r2SCAN run on a-Ni0.54Si0.34B0.12 (remark: a learned potential made the glass) finished: phonon contribution to the entropy at 300 K = 2.96 k_B per atom, E_ZPE = 49.9 meV atom⁻¹
r2SCAN run on amorphous Fe0.9Nb0.05Ta0.05 alloy (remark: a learned potential made the glass; some cells are partly ordered) finished: phonon contribution to the entropy at 300 K = 3.60 k_B per atom, E_ZPE = 36.4 meV atom⁻¹
r2SCAN+rVV10 run on amorphous Ge18Sn13Sb6Se63 (remark: a learned potential made the glass) finished: phonon contribution to the entropy at 300 K = 5.04 k_B per atom, E_ZPE = 25.5 meV atom⁻¹
r2SCAN run on amorphous Zr66Ta34 (remark: a learned potential made the glass; some cells are partly ordered) finished: phonon contribution to the entropy at 300 K = 4.97 k_B per atom, E_ZPE = 22.8 meV atom⁻¹
r2SCAN+rVV10 run on amorphous Si59Sr33Ca8 oxynitride with 49% N (remark: a learned potential made the glass) finished: phonon contribution to the entropy at 300 K = 2.06 k_B per atom, E_ZPE = 87.5 meV atom⁻¹
r2SCAN+rVV10 run on a-Si–C–N–H (14 at.% Si, 62 at.% C, 16 at.% N and 8 at.% H, density 2.370 g/cm³) (remark: a learned potential made the glass) finished: phonon contribution to the entropy at 300 K = 0.908 k_B per atom, E_ZPE = 154 meV atom⁻¹
r2SCAN+rVV10 run on a-Zr0.5Ta0.28Nb0.22O2.25 (remark: a learned potential made the glass) finished: phonon contribution to the entropy at 300 K = 2.32 k_B per atom, E_ZPE = 70.5 meV atom⁻¹
r2SCAN+rVV10 run on amorphous Al52Si48 oxide (remark: a learned potential made the glass) finished: phonon contribution to the entropy at 300 K = 1.66 k_B per atom, E_ZPE = 97.9 meV atom⁻¹
r2SCAN+rVV10 run on a-N0.36C0.35Si0.29 (density 2.783 g/cm³) (remark: a learned potential made the glass) finished: phonon contribution to the entropy at 300 K = 1.063 k_B per atom, E_ZPE = 124 meV atom⁻¹
r2SCAN+rVV10 run on a-C–H (57 at.% C and 43 at.% H, density 1.825 g/cm³) (remark: a learned potential made the glass) finished: phonon contribution to the entropy at 300 K = 0.640 k_B per atom, E_ZPE = 229 meV atom⁻¹
r2SCAN+rVV10 run on amorphous Si79Sr16Mg5 oxynitride with 54% N (remark: a learned potential made the glass) finished: phonon contribution to the entropy at 300 K = 1.67 k_B per atom, E_ZPE = 99.7 meV atom⁻¹
r2SCAN+rVV10 run on amorphous Hf55Ti30Y15 oxide (remark: a learned potential made the glass) finished: phonon contribution to the entropy at 300 K = 2.35 k_B per atom, E_ZPE = 69.0 meV atom⁻¹
r2SCAN+rVV10 run on a-Hf0.51Ta0.49O2.245 (remark: a learned potential made the glass) finished: phonon contribution to the entropy at 300 K = 2.42 k_B per atom, E_ZPE = 70.4 meV atom⁻¹
r2SCAN+rVV10 run on amorphous Ge15S40Te29Se16 (remark: a learned potential made the glass) finished: phonon contribution to the entropy at 300 K = 4.71 k_B per atom, E_ZPE = 31.6 meV atom⁻¹
r2SCAN+rVV10 run on a-As0.23Te0.41Se0.36 (remark: a learned potential made the glass) finished: phonon contribution to the entropy at 300 K = 5.58 k_B per atom, E_ZPE = 21.5 meV atom⁻¹
r2SCAN+rVV10 run on a-As0.22Sb0.39Te0.39 (remark: a learned potential made the glass) finished: phonon contribution to the entropy at 300 K = 5.75 k_B per atom, E_ZPE = 19.3 meV atom⁻¹
r2SCAN+rVV10 run on a-HfAlOxNy (Hf:Al = 54:46, O:N = 56:44) (remark: a learned potential made the glass) finished: phonon contribution to the entropy at 300 K = 2.10 k_B per atom, E_ZPE = 78.0 meV atom⁻¹
r2SCAN+rVV10 run on a-LaHfOxNy (La:Hf = 54:46, O:N = 67:33) (remark: a learned potential made the glass) finished: phonon contribution to the entropy at 300 K = 2.95 k_B per atom, E_ZPE = 56.7 meV atom⁻¹
r2SCAN run on amorphous Zr50Si31Al19 (remark: a learned potential made the glass) finished: phonon contribution to the entropy at 300 K = 3.43 k_B per atom, E_ZPE = 40.0 meV atom⁻¹
r2SCAN+rVV10 run on a-Zr0.76Hf0.14Ta0.1O2.05 (remark: a learned potential made the glass) finished: phonon contribution to the entropy at 300 K = 2.27 k_B per atom, E_ZPE = 68.8 meV atom⁻¹
r2SCAN+rVV10 run on a-Y0.54Hf0.34Ti0.12O1.73 (remark: a learned potential made the glass) finished: phonon contribution to the entropy at 300 K = 2.48 k_B per atom, E_ZPE = 64.1 meV atom⁻¹
r2SCAN+rVV10 run on amorphous La47Al28Hf25 oxynitride with 44% N (remark: a learned potential made the glass) finished: phonon contribution to the entropy at 300 K = 2.63 k_B per atom, E_ZPE = 64.5 meV atom⁻¹
r2SCAN run on amorphous Co0.65Zr0.15Fe0.14B0.06 alloy (remark: a learned potential made the glass) finished: phonon contribution to the entropy at 300 K = 3.61 k_B per atom, E_ZPE = 37.5 meV atom⁻¹
r2SCAN run on amorphous Ca0.7Mg0.2La0.1 alloy (remark: a learned potential made the glass) finished: phonon contribution to the entropy at 300 K = 5.15 k_B per atom, E_ZPE = 21.6 meV atom⁻¹
r2SCAN run on amorphous Fe0.56Ga0.09B0.35 alloy (remark: a learned potential made the glass) finished: phonon contribution to the entropy at 300 K = 2.69 k_B per atom, E_ZPE = 58.4 meV atom⁻¹
r2SCAN+rVV10 run on a-La0.5Hf0.28Nb0.22O1.86 (remark: a learned potential made the glass) finished: phonon contribution to the entropy at 300 K = 2.75 k_B per atom, E_ZPE = 60.4 meV atom⁻¹
r2SCAN run on a-Ta0.6Si0.2N0.2 (remark: a learned potential made the glass; some cells are partly ordered) finished: phonon contribution to the entropy at 300 K = 3.46 k_B per atom, E_ZPE = 46.4 meV atom⁻¹
r2SCAN run on amorphous Fe71B21Ta8 (remark: a learned potential made the glass) finished: phonon contribution to the entropy at 300 K = 3.08 k_B per atom, E_ZPE = 48.9 meV atom⁻¹
r2SCAN+rVV10 run on amorphous Sn66Si20Mg14 oxide (remark: a learned potential made the glass) finished: phonon contribution to the entropy at 300 K = 2.18 k_B per atom, E_ZPE = 76.6 meV atom⁻¹
r2SCAN run on amorphous Ta0.39Ti0.29Nb0.08B0.24 alloy (remark: a learned potential made the glass) finished: phonon contribution to the entropy at 300 K = 3.43 k_B per atom, E_ZPE = 46.1 meV atom⁻¹
r2SCAN+rVV10 run on amorphous Ge22Sb22Se56 (remark: a learned potential made the glass) finished: phonon contribution to the entropy at 300 K = 5.11 k_B per atom, E_ZPE = 24.6 meV atom⁻¹
r2SCAN+rVV10 run on a-Ga0.5In0.43Zn0.07O1.47 (remark: a learned potential made the glass) finished: phonon contribution to the entropy at 300 K = 2.54 k_B per atom, E_ZPE = 65.5 meV atom⁻¹